First-principles data

Formula & Space group & System & Theory & Remark & Result \\
\hline
Sr3V2MoO9 & P4/mmm & - & r²SCAN, from the optical spectrum & - & plasma energy of the free electrons 3.51 eV \\
MgZrIrIn & F-43m & +3% (001) biaxial strain, out-of-plane dimension fixed & LDA & - & energy relative to the unstrained cell 27.80 meV/atom; mean in-plane stress, positive in tension 8.146 GPa \\
BaAuP & P213 & - & r²SCAN with spin–orbit coupling & - & valence spin splitting 130 meV; conduction spin splitting 85 meV; conduction spin splitting coefficient α 1.1 eV Å \\
CdAlSbS & R3m & Al vacancy defect & r²SCAN+rVV10 with HSE06 band edges & further charges may be stable & transition level above valence band (+1/-1) 0.18 eV; transition level below conduction band (+1/-1) 0.87 eV; transition level above valence band (-1/-2) 0.95 eV; transition level below conduction band (-1/-2) 0.10 eV \\
Mg4Rh2CuAu & R-3m & - & r²SCAN & - & absorption of a small sphere in water (400 to 700 nm) 23 μm²/μm³; absorption of a small sphere in water (700 to 1350 nm) 5.0 μm²/μm³ \\
Ca6Bi3O & Cc & - & r²SCAN+rVV10 & - & density 4.45 g/cm³; energy above competing phases 158 meV/atom; cohesive energy 3.73 eV/atom; states at Fermi level 0.09 per eV per atom \\
Hf2N2S & Immm & - & WC & - & calculated smallest direct gap 1.938 eV \\
TiVNi6 & P-6m2 & - & r²SCAN & - & shear modulus 97.8 GPa; Young's modulus 256 GPa; Poisson ratio 0.31; density 8.40 g/cm³; hydrostatic bulk modulus 223 GPa; universal anisotropy index 0.39 \\
Ti2V3C4 & C2/m & Mn substituting for V (6-fold site), 1 in 9 & r²SCAN & - & density of states within about 0.4 eV of the Fermi level 0.435 states/eV per atom; spin polarisation near the Fermi level 4.63 %; net spin moment of the cell 2.151 μB; largest spin moment on one atom 2.414 μB \\
CaY3Ir8 & R3m & - & r²SCAN & - & states at the Fermi level per eV per atom of its element (Ca 3d) 0.16; states at the Fermi level per eV per atom of its element (Y 4d) 0.37; states at the Fermi level per eV per atom of its element (Ir 5d) 0.88 \\
TaAu6Sb & P4/mmm & lattice parameters set to TaPd6Sb values & MACE-MPA-0 (machine-learned potential) & - & elastic constant C44 45.19 GPa; Poisson's ratio (Hill average) 0.442; longitudinal speed of sound in a polycrystal 4.216 km/s; transverse speed of sound in a polycrystal 1.356 km/s; elastic Debye temperature 181.4 K \\
TbNi2P2 & I4/mmm & - & r²SCAN & - & formation energy -1.11 eV/atom \\
MgCd4Te5 & I-4m2 & native Te interstitial & r²SCAN+rVV10 with HSE06 band edges & - & unpaired electrons (charge +2) 0.00; unpaired electrons (charge +1) 1; unpaired electrons (charge 0) 0.00 \\
GaGeSe & R-3m & - & r²SCAN with spin–orbit coupling & The undoped crystal's own electrons and holes change the coefficient by 10 μV/K or more up to 10¹⁸ per cm³ at 900 K, and the second set's often at heavier doping and lower temperature too. Those values hang on the gap, and on giving electrons and holes the same relaxation time. r2SCAN usually makes a gap too narrow. HSE06 gives these bands a gap of 0.98 eV & undoped conductivity over relaxation time (a, 600 K) 0.0052 ×10¹⁸ per Ω m s; undoped conductivity over relaxation time (a, 900 K) 0.081 ×10¹⁸ per Ω m s; undoped conductivity over relaxation time (c, 600 K) 0.0078 ×10¹⁸ per Ω m s; undoped conductivity over relaxation time (c, 900 K) 0.10 ×10¹⁸ per Ω m s \\
YPt5As & P4/mmm & - & OFR2 & - & formation energy -0.73 eV/atom \\
PdGeO4 & C2/m & calculated at 600 K & r²SCAN+rVV10 & - & median speed (heat carriers along the best direction) 4.0 km/s; median lifetime (heat carriers along the best direction) 7.9 ps \\
Tl2SmP2S7 & C2/c & - & r²SCAN+rVV10 & - & electron mass (along b) 0.66 m_e; electron mass (at 4° from [10−1]) 1.3 m_e; electron mass (at 9° from [101]) 4.1 m_e \\
LiAgNiF4 & Imma & - & r²SCAN+U & - & electron mass (along c) 0.60 m_e; electron mass (along b) 0.60 m_e; electron mass (along a) 0.68 m_e \\
Ga8NP7 & R3 & neutral Ga vacancy (site 4 of 4), 32-atom cell & r²SCAN & doubtful: the result may have an error that comes from the set-up or the analysis & mean outward shift of the defect site's first shell of neighbours 0.358 Å \\
LaRh2Cu4 & I4/mmm & - & r²SCAN & - & mean Bader charge (La) 1.48 e; mean Bader charge (Rh) -0.47 e; mean Bader charge (Cu) -0.14 e \\
NF3 (trifluoramine) & R3c & (01-15) face & r²SCAN+rVV10 & - & surface energy 0.07 J/m2 \\
Rh4AuZn5 & P4/mmm & - & r²SCAN & - & colour CIELAB (L*) 79; colour CIELAB (a*) 0.00; colour CIELAB (b*) 0.00; colour CIELAB (C*) 0.00 \\
WNi5Pt6 & Immm & - & r²SCAN & - & resistivity times mean free path along worst axis 22.4 ×10⁻¹⁶ Ω m²; spin polarisation of current 11 % \\
NaLaBr4 & P2/c & - & r²SCAN+rVV10 & - & energy above hull 77 meV/atom; cohesive energy 3.94 eV/atom; density 3.97 g/cm³ \\